We ran r2SCAN on NaZn(CO3)(OH) (Pc) (temp. 300 K) and found that its polycrystalline lattice thermal conductivity (100 nm grain size) is 1.4 W/m-K, its thermal diffusivity of the lattice is 0.61 mm²/s and its isochoric heat capacity Cv is 2.49 MJ/(m³ K).